Simulation summary

- triclinic CdZnAs2P2 in P1: DFT-PBEsol unit cell volume 126.7 Å³, number of atoms in the cell 6
- rhombohedral RuSnBaO5 in R3m: DFT-r2SCAN unit cell volume (hexagonal axes, 96 atoms) 1226 Å³
- ZnMoO4 in P2/c: r2SCANh unit cell volume (Z = 2) 130.0 Å³
- orthorhombic GaAl2In2As4Sb in Imm2: DFT-HSE06 unit cell volume (20 atoms) 523.1 Å³, volume per atom 26.15 Å³
- Fe4CoPt3 in P4/mmm: DFT-PBEsol unit cell volume 102.6 Å³, number of formula units Z 1
- orthorhombic Ga2In2N3As in Pmm2: DFT-PBEsol unit cell volume (8 atoms) 126.4 Å³, volume per atom 15.80 Å³
- LiSr2MgRh in P21/m: DFT-r2SCAN unit cell volume 306.0 Å³, number of formula units Z 2
- rhombohedral NiFe5O8 in R-3m: MACE-MPA-0 (machine-learned potential) (remark: not the ground state) unit cell volume (hexagonal axes, 42 atoms) 471.6 Å³
- tetragonal Na3BrI2 in P4/mmm: DFT (LDA) unit cell volume (6 atoms) 169.9 Å³, volume per atom 28.31 Å³
- tetragonal InPd7Se2 in I4/mmm: DFT-r2SCAN unit cell volume (20 atoms) 338.6 Å³
- monoclinic HfIBr in P2_1/m: HSEsol unit cell volume 179.2 Å³, number of formula units Z 2
- Na3H2F in P-3m1: DFT-PBEsol unit cell volume (6 atoms) 79.30 Å³
- hexagonal SnCoHf in P-62m: DFT-r2SCAN unit cell volume (Z = 3) 155.1 Å³
- trigonal VMnInBr6 in P312: HISS unit cell volume 254.0 Å³, number of atoms in the cell 9
- trigonal CdAs2 in P-3m1: DFT (LDA) unit cell volume (3 atoms) 62.66 Å³
- cubic Co3Ta3C in Fd-3m: DFT-PBE unit cell volume 1441 Å³, number of atoms in the cell 112